Calculated properties

gamma-H₄NBr, +1.5% axial strain in the [100] direction by PBEsol+D3 -> strain energy per atom 0.282 meV per atom, σ (uniaxial, tension positive) 0.609 GPa
HfFeAl5 (space group P4/mmm), -3.6% biaxial strain in the (110) plane by DFT-PBEsol -> strain energy per atom 32.56 meV per atom, ⟨σ∥⟩ (tension positive) -9.227 GPa
Ga₈P₄As₃Sb (space group P3m1, No. 156), +2% axial strain along [112̄0] at fixed cross-section by DFT-PBEsol -> strain energy per atom 3.360 meV per atom, σ (uniaxial, tension positive) 2.579 GPa
SiO₂ (space group P2₁/c, No. 14), (100) plane strained biaxially by -2.25% by non-SCC DFTB (tight binding) -> strain energy per atom 1.506 meV per atom, ⟨σ∥⟩ (tension positive) -0.811 GPa
MgAl₂O₄ spinel, (110) plane strained biaxially by -1% by PET-OMAD-S (machine-learned potential) -> strain energy per atom 2.293 meV per atom, ⟨σ∥⟩ (tension positive) -3.854 GPa
brookite (TiO₂), -1.6% axial strain in the [001] direction by GFN1-xTB (tight binding) -> strain energy per atom 1.560 meV per atom, σ (uniaxial, tension positive) -3.240 GPa
PuB2C (space group R-3m), +4.5% biaxial strain in the (10-10) plane by PET-OMat-S (machine-learned potential) -> strain energy per atom 43.08 meV per atom, ⟨σ∥⟩ (tension positive) 12.55 GPa
Ag₂SiSeTe₂ (space group Cmc2₁, No. 36), +1.6% biaxial strain parallel to (100), zero out-of-plane strain by DFT-PBEsol -> strain energy per atom 4.767 meV per atom, ⟨σ∥⟩ (tension positive) 1.707 GPa
Pt₇Pd (space group Fm3̄m, No. 225), (001) plane strained biaxially by +2.25% by PET-MAD-S 1.6 (machine-learned potential) -> strain energy per atom 4.062 meV per atom, ⟨σ∥⟩ (tension positive) 1.854 GPa
CsLaTe₂ (space group R3m, No. 160), +2.4% axial strain in the [112̄0] direction by MACE-MPA-0+D3(BJ) (machine-learned potential) -> strain energy per atom 2.769 meV per atom, σ (uniaxial, tension positive) 0.878 GPa
Zn₂SnGeP₄ (space group I4̄, No. 82), shear strain of +1.2% between the [100] and [001] directions by DFT-PBEsol -> strain energy per atom 0.554 meV per atom, σ_shear 0.705 GPa
NiVO₄ (space group Imma, No. 74), (001) plane strained biaxially by +2.4% by CHGNet 0.3.0 (machine-learned potential) -> strain energy per atom 7.430 meV per atom, ⟨σ∥⟩ (tension positive) 4.709 GPa
rhombohedral Al₄C₃ (space group R3̄m, No. 166), shear strain of +1.8% between the [0001] and [112̄0] directions by DFT (r2SCAN) -> strain energy per atom 1.346 meV per atom, σ_shear 2.091 GPa
scheelite-type BaWO₄, -3.6% axial strain along [001] at fixed cross-section by PET-OMAD-S (machine-learned potential) -> strain energy per atom 5.611 meV per atom, σ (uniaxial, tension positive) -3.077 GPa
Zn₄SeS₂Te (space group Cm, No. 8), +3.6% axial strain in the [100] direction by r2SCAN+D4 -> strain energy per atom 7.276 meV per atom, σ (uniaxial, tension positive) 2.938 GPa
GeSb₂Se₂Te₂ (space group R3̄m, No. 166), +2% biaxial strain parallel to (101̄0), zero out-of-plane strain by PET-OMat-S (machine-learned potential) -> strain energy per atom 7.492 meV per atom, ⟨σ∥⟩ (tension positive) 2.062 GPa
Cd₂Zn₃S₂Se₃ (space group Imm2, No. 44), -1.5% axial strain in the [010] direction by DFT-PBEsol -> strain energy per atom 1.105 meV per atom, σ (uniaxial, tension positive) -1.022 GPa
α-Ga₂O₃ (space group R3̄c, No. 167), +3% axial strain in the [11̄00] direction by DFT-PBEsol -> strain energy per atom 7.075 meV per atom, σ (uniaxial, tension positive) 7.617 GPa
MnGa4 (space group Im-3m), +2% biaxial strain in the (110) plane by DFT-PBEsol (remark: not the ground state) -> strain energy per atom 8.674 meV per atom, ⟨σ∥⟩ (tension positive) 3.976 GPa
α-Fe, (110) plane strained biaxially by +1% by EAM (force field) -> strain energy per atom 2.476 meV per atom, ⟨σ∥⟩ (tension positive) 3.394 GPa
NaCl-type GaTe, shear strain of +6.75% between the [001] and [110] directions by rSCAN (remark: doubtful) -> strain energy per atom 9.555 meV per atom
W₂Si₃Ge (space group Amm2, No. 38), -2.4% axial strain in the [100] direction by PET-OMAD-S (machine-learned potential) -> strain energy per atom 10.65 meV per atom, σ (uniaxial, tension positive) -10.55 GPa
Mn₅Ga (space group Cmmm, No. 65), (001) plane strained biaxially by +0.5% by MACE-MPA-0 (machine-learned potential) (remark: doubtful: it relaxed to a cell whose proportions differ from the given one's by over 8%) -> strain energy per atom 0.482 meV per atom, ⟨σ∥⟩ (tension positive) 1.290 GPa
Sr₂SnI₆ (space group C2/m, No. 12), +3% biaxial strain parallel to (001), zero out-of-plane strain by PET-OMat-S+D3(BJ) (machine-learned potential) -> strain energy per atom 6.672 meV per atom, ⟨σ∥⟩ (tension positive) 0.744 GPa
Cu₄Zr₂Te₅S (space group Cm, No. 8), (001) plane strained biaxially by +4.5% by DFT (r2SCAN) -> strain energy per atom 26.78 meV per atom, ⟨σ∥⟩ (tension positive) 3.712 GPa
Rb2PdF5 (space group P4/mmm), +2.4% biaxial strain in the (100) plane by SevenNet-l3i5 (machine-learned potential) -> strain energy per atom 3.806 meV per atom, ⟨σ∥⟩ (tension positive) 1.160 GPa
Mn₃FePd₄ (space group P2/m, No. 10), (001) plane strained biaxially by -1% by PET-OMat-S (machine-learned potential) -> strain energy per atom 2.287 meV per atom, ⟨σ∥⟩ (tension positive) -2.537 GPa
Mg₄STe₃ (space group Cm, No. 8), (001) plane strained biaxially by -1% by PET-OMAD-S (machine-learned potential) -> strain energy per atom 0.845 meV per atom, ⟨σ∥⟩ (tension positive) -0.450 GPa
AgPtB (space group P3̄m1, No. 164), -2% axial strain in the [112̄0] direction by PET-OMAD-S (machine-learned potential) -> strain energy per atom 0.350 meV per atom, σ (uniaxial, tension positive) -1.739 GPa
BeO (space group P4₂/mnm, No. 136), (100) plane strained biaxially by +2.4% by PET-OMat-S+D3(BJ) (machine-learned potential) -> strain energy per atom 9.972 meV per atom, ⟨σ∥⟩ (tension positive) 9.237 GPa
BaZnSb2 (space group P4/nmm), +2.4% biaxial strain in the (001) plane by HSE12s -> strain energy per atom 10.05 meV per atom, ⟨σ∥⟩ (tension positive) 2.089 GPa
L10 PtMn, +0.8% axial strain in the [001] direction by DFT (r2SCAN) -> strain energy per atom 0.348 meV per atom, σ (uniaxial, tension positive) 1.067 GPa